First-principles data

At the r2SCAN level, tetragonal Ga<sub>2</sub>ZnRh<sub>2</sub> [P4/mbm] shows a d<sub>NN</sub>(Rh–Ga) of 2.49 Å and a d<sub>NN</sub>(Rh–Zn) of 2.65 Å.
According to r2SCAN+rVV10, tetragonal Zr<sub>2</sub>BiO<sub>2</sub> [I4/mmm] has a bulk elastic modulus of 147 GPa.
At the r2SCAN level, orthorhombic VMg<sub>2</sub>BiO<sub>6</sub> [Cmcm] shows a number of 6s electrons per bismuth atom in filled states of 1.7, a barycentre of the filled part of the Bi 6s band referenced to the valence band edge E<sub>v</sub> of -8.04 eV, a number of 6p electrons per bismuth atom in filled states of 1.4, a barycentre of the filled part of the Bi 6p band referenced to the valence band edge E<sub>v</sub> of -2.91 eV, a number of 3d electrons per vanadium atom in filled states of 3.0 and a barycentre of the filled part of the V 3d band referenced to the valence band edge E<sub>v</sub> of -3.17 eV.
At the r2SCAN+U level, triclinic CaFeVP<sub>4</sub>O<sub>14</sub> [P1] shows a net magnetization of 0.13 T.
According to r2SCAN, orthorhombic La<sub>4</sub>Ge<sub>7</sub>(110) surface [C222<sub>1</sub>] (remark: on the second side of (110), N next to La, H to Ge and La) has a dissociation barrier of adsorbed NH<sub>3</sub> (r2SCAN) of 0.89 eV, a dissociative chemisorption energy of NH<sub>3</sub> with fragments on neighbouring sites at the r²SCAN level of -0.75 eV and a transition-state (TS) energy for NH<sub>3</sub> splitting at the r2SCAN level of -0.027 eV.
According to r2SCAN, Mn4FeGe [Cm] has a shear modulus of 40 GPa and an E-modulus of 103 GPa.
At the PBEsol level, rhombohedral EuOF [R-3m] shows a cell length a of 3.869 Å, a unit-cell parameter c of 19.18 Å, a volumetric mass density of 7.490 g/cm3 and a nearest-neighbor distance averaged over all atoms of 2.342 Å. In the lab, EuOF (R-3m) shows a = 3.884, c = 19.34 Å (rhombohedral, hexagonal axes). In the lab, EuOF (phase not stated) shows a density of 7.37 g/cm³.
At the HISS level, orthorhombic GaTlO<sub>2</sub>(010) surface [Ima2] (12.0 Å film) shows a calculated band gap of 3.39 eV.
According to BLYP, orthorhombic RhCr [Pmma] (at 6 GPa) has a cell volume per atom of 13.1 Å3/atom.
According to r2SCAN, orthorhombic MnTaSi [Amm2] has an orbital-resolved DOS at E<sub>F</sub> for Ta 5d (eV⁻¹ per Ta atom) of 0.55, an orbital-resolved DOS at E<sub>F</sub> for Mn 3d (eV⁻¹ per Mn atom) of 0.74 and an orbital-resolved DOS at E<sub>F</sub> for Si 3p (eV⁻¹ per Si atom) of 0.12.
According to HSE06, Bi2GaO5 [C2/c] has a calculated band gap of 0.00 eV.
According to r2SCAN+rVV10, monoclinic HfPu<sub>2</sub>Tl<sub>3</sub>S<sub>6</sub> [C2/m] has a D(E<sub>F</sub>) with spin-orbit interaction of 0.51 per eV per atom.